Simulation summary

When AlIn3Sc2N6 [P3m1] is calculated with r2SCAN meta-GGA, the unit cell volume (Z = 1) is 138.5 Å³.
We ran DFT-LDA on PdPt [P6_3/mmc] and found that its unit cell volume (4 atoms) is 57.68 Å³ and its volume per atom is 14.42 Å³.
When In4SbAs2P [P-42m] is calculated with GFN1-xTB (tight binding), the unit cell volume is 233.2 Å³, the number of atoms in the cell is 8 and the volume per atom is 29.15 Å³.
When fluorite SiO2 is calculated with PET-OMAD-S (machine-learned potential), the unit cell volume (Z = 4) is 93.95 Å³.
We ran SevenNet-0 (machine-learned potential) on Cu4Ag3Ni [P2/m] and found that its unit cell volume (8 atoms) is 113.0 Å³ and its volume per atom is 14.12 Å³.
We ran r2SCAN meta-GGA on Zr21S8 [I4/m] and found that its unit cell volume is 1148 Å³, its number of formula units Z is 2 and its volume per atom is 19.79 Å³.
When Bi3Cu2Sb3O14 [R-3m] is calculated with r2SCAN meta-GGA, the unit cell volume (hexagonal axes, Z = 3) is 838.2 Å³ and the volume per atom is 12.70 Å³.
We ran HSE06 hybrid DFT on GaCuNi [Amm2] and found that its unit cell volume is 171.3 Å³ and its number of atoms in the cell is 12.
We ran r2SCAN meta-GGA on GeSi3 [P3m1] and found that its unit cell volume is 248.2 Å³, its number of formula units Z is 3 and its volume per atom is 20.68 Å³.
When Al2O3 [R3m] is calculated with vdW-DF3-opt2, the unit cell volume (hexagonal axes, Z = 3) is 138.5 Å³ and the volume per atom is 9.236 Å³.
We ran SOGGA11 on gamma''-Ni3Nb and found that its unit cell volume is 103.5 Å³ and its number of formula units Z is 2.
When VTiCoS4 [Cm] is calculated with r2SCAN meta-GGA, the unit cell volume (14 atoms) is 230.9 Å³ and the volume per atom is 16.49 Å³.